DFT results

* RbLiZnPo$_{2}$ (I$\bar{4}$m2): r2SCAN+rVV10 minimum Li–Po interatomic distance 2.81 angstrom, minimum Zn–Po interatomic distance 2.81 angstrom, minimum Rb–Po interatomic distance 3.85 angstrom
* AgCrGeS$_{3}$ (Cmcm): DFT-r2SCAN minimum Cr–S interatomic distance 2.40 angstrom, minimum Ge–S interatomic distance 2.40 angstrom, minimum Ag–S interatomic distance 2.44 angstrom
* Ba3Ga2 (P63/m): DFT-r2SCAN Ga–Ga nearest-neighbor distance 2.49 angstrom, minimum Ba–Ga interatomic distance 3.55 angstrom
* NiSc$_{2}$SnO$_{6}$ (R3): r2SCAN+U minimum Sn–O interatomic distance 2.03 angstrom, minimum Sc–O interatomic distance 2.05 angstrom, minimum Ni–O interatomic distance 2.08 angstrom
* TmPt$_{2}$Si (Pnma): DFT-r2SCAN minimum Pt–Si interatomic distance 2.46 angstrom, minimum Tm–Si interatomic distance 2.91 angstrom
* La$_{2}$Cu$_{2}$In (P4/mbm): DFT-r2SCAN Cu–Cu nearest-neighbor distance 2.56 angstrom, minimum La–Cu interatomic distance 3.02 angstrom, minimum Cu–In interatomic distance 3.15 angstrom
* NiPt8 (I4/mmm): DFT-r2SCAN minimum Ni–Pt interatomic distance 2.63 angstrom, Pt–Pt nearest-neighbor distance 2.71 angstrom
* Mg3Rh2Pt (P4/mmm): DFT-r2SCAN minimum Mg–Rh interatomic distance 2.66 angstrom, minimum Mg–Pt interatomic distance 2.72 angstrom
* Y$_{2}$MgAl$_{2}$ (Cmmm): DFT-r2SCAN Al–Al nearest-neighbor distance 2.63 angstrom, minimum Mg–Al interatomic distance 3.03 angstrom, minimum Y–Al interatomic distance 3.09 angstrom
* Ca$_{2}$SnSe$_{4}$ (Cmmm): r2SCAN+rVV10 minimum Sn–Se interatomic distance 2.74 angstrom, minimum Ca–Se interatomic distance 2.91 angstrom
* La$_{6}$SbP$_{2}$S$_{3}$ (C2/m): r2SCAN+rVV10 minimum La–S interatomic distance 2.93 angstrom, minimum La–P interatomic distance 2.97 angstrom, minimum La–Sb interatomic distance 3.12 angstrom
* BaPdP$_{2}$ (Amm2): r2SCAN+rVV10 P–P nearest-neighbor distance 2.13 angstrom, minimum Pd–P interatomic distance 2.34 angstrom, minimum Ba–P interatomic distance 3.32 angstrom
* Co(SO$_{4}$)F (P$\bar{1}$): r2SCAN+U minimum S–O interatomic distance 1.47 angstrom, minimum Co–F interatomic distance 1.89 angstrom
* V$_{12}$PdGa$_{3}$ (Pmmm): DFT-r2SCAN V–V nearest-neighbor distance 2.31 angstrom, minimum V–Pd interatomic distance 2.65 angstrom, minimum V–Ga interatomic distance 2.66 angstrom
* Mg3Pd2In9 (Immm): DFT-r2SCAN In–In nearest-neighbor distance 2.86 angstrom, minimum Pd–In interatomic distance 2.86 angstrom, minimum Mg–Pd interatomic distance 2.89 angstrom, minimum Mg–In interatomic distance 3.17 angstrom
* Cd$_{5}$OS$_{4}$ (I$\bar{4}$m2): DFT-r2SCAN minimum Cd–O interatomic distance 2.25 angstrom, minimum Cd–S interatomic distance 2.53 angstrom